Simulation summary

Calculations on Co3PtAl2 (Cm, No. 8) with r²SCAN (remark: doubtful) yield a cell volume V (Z = 2) of 152.1 Å³. Calculations on baddeleyite-type TiO2 with r2SCAN+rVV10 yield a cell volume V (12 atoms) of 115.0 Å³ and a volume per atom of 9.580 Å³. With r²SCAN, we obtain for LaVMn2 (P2/c) a cell volume V of 982.6 Å³ and a number of formula units Z of 12. Calculations on InAgTi2O6 (I-42m) with r²SCAN yield a cell volume V of 221.9 Å³ and a number of formula units Z of 2. With EAM (force field), we obtain for Ni2CoAl4 (R-3m, No. 166) a cell volume V (hexagonal axes) of 350.2 Å³ and a number of atoms in the cell of 21. With PET-MAD-S 1.6 (machine-learned potential), we obtain for beta-Si3N4 a cell volume V (14 atoms) of 145.5 Å³ and a volume per atom of 10.39 Å³. With SG4, we obtain for ZrIr8 (I4/mmm, No. 139) a cell volume V of 263.2 Å³ and a number of atoms in the cell of 18. With r²SCAN, we obtain for Nb4InTe4Se4 (F-43m, No. 216) a cell volume V (52 atoms) of 1397 Å³. With PBE, we obtain for YSc2N3 (C2/m, No. 12) a cell volume V (Z = 2) of 151.0 Å³ and a volume per atom of 12.58 Å³. With PET-OMat-S (machine-learned potential), we obtain for Na2CuBi3ZrS8 (C2/m) a cell volume V of 722.4 Å³, a number of formula units Z of 2 and a volume per atom of 24.08 Å³. With HSE06, we obtain for MgBe4CdAs4 (P-3m1, No. 164) a cell volume V of 163.0 Å³ and a number of formula units Z of 1. With PBEsol, we obtain for Ca3Zn3Hg (Imm2, No. 44) a cell volume V (14 atoms) of 339.5 Å³. With SevenNet-l3i5 (machine-learned potential), we obtain for Sr2HfO4 (Pbam) a cell volume V (14 atoms) of 212.1 Å³. With PBE+D3, we obtain for Ca2As (Fm-3m, No. 225) a cell volume V (Z = 4) of 335.4 Å³. Calculations on Sn2Ge3SSe4 (Cm, No. 8) with PBEsol yield a cell volume V (20 atoms) of 466.9 Å³. Calculations on K6Tl2TaNbO6F6 (Amm2, No. 38) with r2SCAN+rVV10 yield a cell volume V of 752.0 Å³, a number of formula units Z of 2 and a volume per atom of 17.09 Å³. With LDA, we obtain for Xe (Fm-3m, No. 225) a cell volume V of 197.2 Å³, a number of atoms in the cell of 4 and a volume per atom of 49.29 Å³. Calculations on Ba2Ag2SeTeF2 (P4mm, No. 99) with HSE06 yield a cell volume V of 191.6 Å³ and a number of atoms in the cell of 8. Calculations on BiGaZrO5 (P-1) with r2SCAN+rVV10 yield a cell volume V (Z = 8) of 821.1 Å³. With r2SCAN+U+rVV10, we obtain for CsCu2NiCl8 (P-3, No. 147) a cell volume V of 287.6 Å³ and a number of atoms in the cell of 12. With PBEsol, we obtain for SrAgIn2Sn (I4mm) a cell volume V (10 atoms) of 262.5 Å³. With PBEsol, we obtain for TiAu2Sn (P4/mmm, No. 123) a cell volume V (Z = 1) of 71.34 Å³. Calculations on K3BaCu7S6 (C2/m, No. 12) with r²SCAN yield a cell volume V (34 atoms) of 724.9 Å³. With r²SCAN, we obtain for GdGa4 (Imma, No. 74) a cell volume V of 378.2 Å³ and a number of formula units Z of 4.